Formula; Space group; Method; Result
3C-AlN; -; PET-OMAD-S+D3(BJ) (machine-learned potential); "unit cell volume 82.48 Å³; number of formula units Z 4"
Co21Ge2B6; Fm-3m; DFT (r2SCAN); unit cell volume (Z = 4) 1119 Å³
GeSiO4; P63mc; DFT (r2SCAN); "unit cell volume 225.0 Å³; number of atoms in the cell 12"
T2-MgAl2C2; -; DFT (PBE); "unit cell volume (Z = 1) 57.91 Å³; volume per atom 11.58 Å³"
InGa3BAs5; R3m, no. 160; DFT (r2SCAN); "unit cell volume (hexagonal axes, 30 atoms) 661.7 Å³; volume per atom 22.06 Å³"
B20 CoSi; -; DFT (r2SCAN); "unit cell volume 84.21 Å³; number of formula units Z 4"
NaInSn2; P212121, no. 19; DFT (r2SCAN); unit cell volume (Z = 4) 480.2 Å³
ZnLiAl; P4mm, no. 99; PET-MAD-S 1.6 (machine-learned potential); "unit cell volume 49.91 Å³; number of formula units Z 1; volume per atom 16.64 Å³"
Pr2NBi; P4/nmm, no. 129; MACE-MPA-0 (machine-learned potential); "unit cell volume 214.3 Å³; number of formula units Z 2"
Ag3BiSe3; P-31m, no. 162; r²SCAN+rVV10; unit cell volume (Z = 2) 335.7 Å³
ThSi2-type BaGe2; I41/amd; rev-vdW-DF2; "unit cell volume 335.6 Å³; number of formula units Z 4"
Sr2ZnGa5; Cmcm, no. 63; DFT (r2SCAN); "unit cell volume 726.1 Å³; number of atoms in the cell 32; volume per atom 22.69 Å³"
CsLa(CN2)2; R-3m, no. 166; DFT (r2SCAN); unit cell volume (hexagonal axes, 24 atoms) 479.0 Å³
Cs2KTlF4; Cm, no. 8; r²SCAN+D3(BJ)-ATM; "unit cell volume 387.4 Å³; number of atoms in the cell 16"
knorringite (Mg3Cr2Si3O12); -; DFT (r2SCAN); "unit cell volume 1563 Å³; number of formula units Z 8; volume per atom 9.770 Å³"
Pb2As2S3Po2; P-3m1; rVV10; "unit cell volume (Z = 1) 250.5 Å³; volume per atom 27.83 Å³"
GaAl3O6; Cm, no. 8; MACE-MPA-0 (machine-learned potential); unit cell volume (20 atoms) 200.5 Å³
Li7N2Br; Cmmm, no. 65; r²SCAN+rVV10; "unit cell volume 260.2 Å³; number of atoms in the cell 20"
LaNi2Au3Sb4; R-3m, no. 166; r²SCAN+rVV10; "unit cell volume (hexagonal axes, 30 atoms) 686.7 Å³; volume per atom 22.89 Å³"
α-WB; -; r²SCANh; unit cell volume (16 atoms) 164.5 Å³
YMoGe; P4/nmm, no. 129; DFT (LDA); "unit cell volume 112.7 Å³; number of atoms in the cell 6"
Zr2Ta3Ga4; P21/c, no. 14; DFT (r2SCAN); unit cell volume (Z = 2) 317.5 Å³
CdSn5Te6; C2/m, no. 12; BEEF-vdW; unit cell volume (24 atoms) 799.8 Å³
Ni2ZnPb4; C2/m; HISS; "unit cell volume 301.4 Å³; number of formula units Z 2"
Zr2PdAu3Al2; P3m1, no. 156; DFT (PBEsol); unit cell volume (Z = 1) 142.2 Å³
TaMn2S6; C2/m, no. 12; rVV10; unit cell volume (Z = 2) 338.0 Å³
rock-salt TaC; -; AM05; unit cell volume (Z = 4) 87.25 Å³
Cu2SnS3; P1, no. 1; r²SCAN+rVV10; "unit cell volume (Z = 3) 355.5 Å³; volume per atom 19.75 Å³"
InMnPCl; R3m, no. 160; rev-vdW-DF2; "unit cell volume (hexagonal axes) 240.3 Å³; number of atoms in the cell 12"
Pd2BiSn; P-6m2; PET-OMAD-S (machine-learned potential); "unit cell volume (4 atoms) 83.47 Å³; volume per atom 20.87 Å³"
Mn2AgAl3; P4/mmm, no. 123; PET-OMat-S (machine-learned potential); "unit cell volume 85.83 Å³; number of atoms in the cell 6"
Sr2Pt7O18; P-1; DFT (r2SCAN); unit cell volume (Z = 1) 316.4 Å³